MGGAC gives β-krypton(II) fluoride (under an applied pressure of 2 GPa) (remark: doubtful) an electron effective mass of 1.20 m_e.
r2SCAN gives ZnAl$_{2}$TiO$_{6}$ [R3, #146] (remark: doubtful) an electron effective mass of 3.26 m_e.
HSE06 with spin-orbit coupling where it matters, over all directions predicts that GaAlGeSiAs2 [P63mc] has an electron effective mass of 0.36 m_e.
r2SCAN gives BiCuHfS$_{4}$ [Imma, #74] an electron effective mass of 0.36 m_e.
rVV10 predicts that a two-dimensional structure of ordered GeS$_{0.5}$Te$_{0.5}$ [Pmc2$_{1}$, #26] (4L) has an electron effective mass of 0.19 m_e.
r2SCAN predicts that BaY$_{4}$Si$_{3}$O$_{13}$ [P6$_{3}$, #173] has an electron effective mass of 1.90 m_e.
rev-vdW-DF2 gives ZrPtS$_{4}$ [P2/m, #10] (-1% biaxial strain parallel to (100)) an electron effective mass of 0.42 m_e.
r2SCAN predicts that KAgAlF$_{6}$ [C2, #5] has an electron effective mass of 16.00 m_e.
r2SCAN+rVV10 predicts that C3H4KN3OS3 [P-1] has an electron effective mass of 2.10 m_e.
r2SCAN gives Ba$_{3}$Ca$_{3}$As$_{4}$P$_{2}$ [R32, #155] an electron effective mass of 0.25 m_e.
optB88-vdW predicts that LiZrRhSn [F$\bar{4}$3m, #216] has an electron effective mass of 2.75 m_e.
r2SCAN+rVV10 predicts that C5H2N4 [Pca21] has an electron effective mass of 12.00 m_e.
rVV10 gives C$_{8}$H$_{4}$N$_{2}$S$_{2}$ [P2$_{1}$/c, #14] (remark: doubtful) an electron effective mass of 4.20 m_e.
r2SCAN+rVV10 gives BaAgAsS$_{4}$ [I$\bar{4}$, #82] an electron effective mass of 2.70 m_e.
HSE06 gives platinum(IV) fluoride (PtF$_{4}$) [I4$_{1}$md, #109] (remark: doubtful: the cell's symmetry or starting geometry may have kept it from a lower structure) an electron effective mass of 6.85 m_e.
r2SCAN+D4 gives Al$_{6}$TeSe$_{2}$S$_{3}$ [P3m1, #156] an electron effective mass of 0.56 m_e.
r2SCAN+U gives LiCoF$_{6}$ [P$\bar{1}$, #2] an electron effective mass of 19.00 m_e.
rev-vdW-DF2 predicts that Sc$_{2}$Zn$_{2}$O$_{5}$ [P$\bar{3}$m1, #164] has an electron effective mass of 0.45 m_e.
r2SCAN+rVV10 gives KNa$_{2}$InCl$_{6}$ [R3, #146] an electron effective mass of 0.91 m_e.
r2SCAN+rVV10 predicts that Cs4InSbCl12 [P4/mmm] has an electron effective mass of 1.40 m_e.
r2SCAN gives Sr2RhIrO8 [P-1] an electron effective mass of 7.10 m_e.
HSE06 gives LaYSe4 [C2/m] an electron effective mass of 0.43 m_e.
r2SCAN gives Ba$_{2}$BeO$_{3}$ [Cmce, #64] an electron effective mass of 0.80 m_e.
r2SCAN+rVV10 predicts that scandium sesquitelluride (Sc$_{2}$Te$_{3}$) [Immm, #71] has an electron effective mass of 0.40 m_e.